DFT results

Sr<sub>2</sub>AgSn<sub>5</sub> in I4mm by r2SCAN -> plasma frequency 4.24 eV, rms band velocity at the Fermi level 6.88 ×10⁵ m/s, ρλ 20.1 ×10⁻¹⁶ Ω m², ω<sub>p</sub>,min 2.42 eV, largest intraband plasma frequency 4.91 eV, product of bulk resistivity and mean free path (ρ<sub>0λ</sub>) along the optimal axis 15.4 ×10⁻¹⁶ Ω m²
Ni<sub>5</sub>Rh<sub>2</sub>Pt<sub>2</sub> in C2/m by r2SCAN -> plasma frequency 5.08 eV, rms band velocity at the Fermi level 3.63 ×10⁵ m/s, ρλ 8.86 ×10⁻¹⁶ Ω m², ω<sub>p</sub>,min 4.72 eV, largest intraband plasma frequency 5.40 eV, product of bulk resistivity and mean free path (ρ<sub>0λ</sub>) along the optimal axis 8.00 ×10⁻¹⁶ Ω m²
Ba<sub>2</sub>NiPt<sub>6</sub>Si in R-3m by r2SCAN -> plasma frequency 2.54 eV, rms band velocity at the Fermi level 3.71 ×10⁵ m/s, ρλ 30.8 ×10⁻¹⁶ Ω m², ω<sub>p</sub>,min 1.11 eV, largest intraband plasma frequency 3.01 eV, product of bulk resistivity and mean free path (ρ<sub>0λ</sub>) along the optimal axis 22.8 ×10⁻¹⁶ Ω m²
Sc5CoAu2 in Pbam by r2SCAN -> plasma frequency 2.19 eV, rms band velocity at the Fermi level 2.53 ×10⁵ m/s, ρλ 29.5 ×10⁻¹⁶ Ω m², ω<sub>p</sub>,min 1.58 eV, largest intraband plasma frequency 2.70 eV, product of bulk resistivity and mean free path (ρ<sub>0λ</sub>) along the optimal axis 25.7 ×10⁻¹⁶ Ω m²
Ir<sub>2</sub>Ga<sub>9</sub> in Pc by r2SCAN -> plasma frequency 2.75 eV, rms band velocity at the Fermi level 4.76 ×10⁵ m/s, ρλ 33.8 ×10⁻¹⁶ Ω m², ω<sub>p</sub>,min 2.24 eV, largest intraband plasma frequency 3.16 eV, product of bulk resistivity and mean free path (ρ<sub>0λ</sub>) along the optimal axis 28.0 ×10⁻¹⁶ Ω m²
Ga<sub>3</sub>Al<sub>4</sub> in Immm by r2SCAN -> plasma frequency 11.46 eV, rms band velocity at the Fermi level 15.0 ×10⁵ m/s, ρλ 5.88 ×10⁻¹⁶ Ω m², ω<sub>p</sub>,min 11.35 eV, largest intraband plasma frequency 11.52 eV, product of bulk resistivity and mean free path (ρ<sub>0λ</sub>) along the optimal axis 5.72 ×10⁻¹⁶ Ω m²
SrCaIrO<sub>6</sub> in P-31c by r2SCAN -> plasma frequency 0.89 eV, rms band velocity at the Fermi level 0.98 ×10⁵ m/s, ρλ 66.2 ×10⁻¹⁶ Ω m², degree of spin polarization of the current 99 %
Y<sub>2</sub>HfP<sub>3</sub> in I4/mmm by r2SCAN -> plasma frequency 4.49 eV, rms band velocity at the Fermi level 8.27 ×10⁵ m/s, ρλ 20.8 ×10⁻¹⁶ Ω m², ω<sub>p</sub>,min 4.41 eV, largest intraband plasma frequency 4.64 eV, product of bulk resistivity and mean free path (ρ<sub>0λ</sub>) along the optimal axis 20.5 ×10⁻¹⁶ Ω m²
Co<sub>2</sub>Ni<sub>6</sub>Ir in C2/m by r2SCAN -> plasma frequency 4.95 eV, rms band velocity at the Fermi level 3.46 ×10⁵ m/s, ρλ 9.46 ×10⁻¹⁶ Ω m², ω<sub>p</sub>,min 4.77 eV, largest intraband plasma frequency 5.17 eV, product of bulk resistivity and mean free path (ρ<sub>0λ</sub>) along the optimal axis 8.42 ×10⁻¹⁶ Ω m²
Pd<sub>9</sub>PtGa<sub>2</sub> in P4/mmm by r2SCAN -> plasma frequency 3.58 eV, rms band velocity at the Fermi level 2.88 ×10⁵ m/s, ρλ 12.8 ×10⁻¹⁶ Ω m², ω<sub>p</sub>,min 3.09 eV, largest intraband plasma frequency 3.80 eV, product of bulk resistivity and mean free path (ρ<sub>0λ</sub>) along the optimal axis 11.5 ×10⁻¹⁶ Ω m²
LaYPt<sub>4</sub> in F-43m by r2SCAN -> plasma frequency 2.98 eV, rms band velocity at the Fermi level 5.28 ×10⁵ m/s, ρλ 29.4 ×10⁻¹⁶ Ω m²
Ta<sub>3</sub>Fe<sub>8</sub>Al in P3m1 by r2SCAN -> plasma frequency 2.28 eV, rms band velocity at the Fermi level 2.12 ×10⁵ m/s, ρλ 21.6 ×10⁻¹⁶ Ω m², ω<sub>p</sub>,min 2.08 eV, largest intraband plasma frequency 2.37 eV, product of bulk resistivity and mean free path (ρ<sub>0λ</sub>) along the optimal axis 20.4 ×10⁻¹⁶ Ω m²
VCuAl<sub>2</sub> in P4/mmm by r2SCAN -> plasma frequency 3.41 eV, rms band velocity at the Fermi level 4.25 ×10⁵ m/s, ρλ 19.6 ×10⁻¹⁶ Ω m², ω<sub>p</sub>,min 3.00 eV, largest intraband plasma frequency 4.11 eV, product of bulk resistivity and mean free path (ρ<sub>0λ</sub>) along the optimal axis 14.2 ×10⁻¹⁶ Ω m²
Fe3PdPt6 in P21/m by r2SCAN -> plasma frequency 4.27 eV, rms band velocity at the Fermi level 4.01 ×10⁵ m/s, ρλ 13.7 ×10⁻¹⁶ Ω m², ω<sub>p</sub>,min 3.77 eV, largest intraband plasma frequency 4.52 eV, product of bulk resistivity and mean free path (ρ<sub>0λ</sub>) along the optimal axis 11.0 ×10⁻¹⁶ Ω m²
AgAuSe<sub>2</sub> in C2/m by r2SCAN -> plasma frequency 1.71 eV, rms band velocity at the Fermi level 4.28 ×10⁵ m/s, ρλ 79.5 ×10⁻¹⁶ Ω m², ω<sub>p</sub>,min 0.95 eV, largest intraband plasma frequency 2.06 eV, product of bulk resistivity and mean free path (ρ<sub>0λ</sub>) along the optimal axis 58.2 ×10⁻¹⁶ Ω m²
Ta<sub>4</sub>Nb<sub>2</sub>Ga<sub>3</sub>C<sub>3</sub> in C2/c by r2SCAN -> plasma frequency 4.44 eV, rms band velocity at the Fermi level 5.27 ×10⁵ m/s, ρλ 14.4 ×10⁻¹⁶ Ω m², ω<sub>p</sub>,min 2.49 eV, largest intraband plasma frequency 5.14 eV, product of bulk resistivity and mean free path (ρ<sub>0λ</sub>) along the optimal axis 11.1 ×10⁻¹⁶ Ω m²